{"compound": "Sc3TaO7", "space_group": "Cm, No. 8", "method": "HSE06", "calculated minimum direct energy gap [eV]": 5.43}
{"compound": "SrSc2Hf4S12", "space_group": "P-31m, No. 162", "method": "r²SCAN+rVV10", "shear modulus μ [GPa]": 26, "modulus of elasticity in tension [GPa]": 66}
{"compound": "Ti3FePd12", "space_group": "P-6m2, No. 187", "method": "r²SCAN", "net spin moment [μ_B/atom]": 0.0}
{"compound": "Cu2P7", "space_group": "C2/m, No. 12", "system": "silicon on the phosphorus site, Wyckoff position 8j (0.02, 0.25, 0.58), chemical potential limit giving the lowest defect formation energy", "method": "r²SCAN with HSE06 band edges", "defect formation energy at the valence band maximum (q = 0) [eV]": 1.46, "defect formation energy at the valence band maximum (q = -1) [eV]": 1.50}
{"compound": "SrMn2O6", "space_group": "P-31m, No. 162", "method": "r²SCAN+U", "unscreened intraband plasma energy [eV]": 1.04, "lowest unscreened intraband plasma energy over electric-field directions [eV]": 0.98, "αs (opaque sample) [%]": 79, "visible light transmission (VLT) through a 10 nm film [%]": 82, "hyperbolic window width [eV]": 0.00}
{"compound": "Zr11Pt4Zn9", "space_group": "Cmmm, No. 65", "method": "r²SCAN", "average partial charge on zirconium by Bader partitioning [e]": 1.36, "average partial charge on platinum by Bader partitioning [e]": -1.95, "average partial charge on zinc by Bader partitioning [e]": -0.79}
{"compound": "CdZn4Se4Te", "space_group": "Cm, No. 8", "method": "r²SCAN", "crystal density [g/cm³]": 5.433, "mean NN distance [Å]": 2.488, "a [Å]": 13.73, "unit cell dimension b [Å]": 4.130, "c [Å]": 10.14, "cell angle beta (conventional cell) [°]": 119.7}
{"compound": "Mg16AgAl12", "space_group": "Cm, No. 8", "method": "r²SCAN", "shear modulus μ [GPa]": 27.3, "modulus of elasticity in tension [GPa]": 70.2, "Poisson's ratio": 0.29, "crystal density [g/cm³]": 2.41, "bulk modulus [GPa]": 54.8, "universal anisotropy index A^U": 0.40}
{"compound": "RuPt3 (0001)", "space_group": "R-3m, No. 166", "system": "sites: 2", "method": "the study of adsorption in the RPA (on RPBE's orbitals and structures)", "ΔE_RPA(top − best non-top site) for CO [eV]": -0.11}
{"compound": "Sr2AgZn (110)", "space_group": "P4/mmm, No. 123", "system": "d_slab = 5.4 Å", "method": "LDA", "surface energy [J m-2]": 0.8}
{"compound": "Pd8Al2Se", "space_group": "C2/m", "method": "r²SCAN", "optical dielectric constant (real part, 633 nm)": -2.3, "imaginary dielectric function ε2(633 nm)": 19}
{"compound": "NaAlO2 (sodium aluminum dioxide)", "space_group": "I-42d, No. 122", "method": "r²SCAN", "crystal density [g/cm³]": 2.807, "mean NN distance [Å]": 1.909, "a [Å]": 5.025, "c [Å]": 7.680, "average distance from the Al site to its 4 nearest neighbors [Å]": 1.763, "experimental value": "NaAlO2 (β, Pna21): density = 2.74 g/cm³"}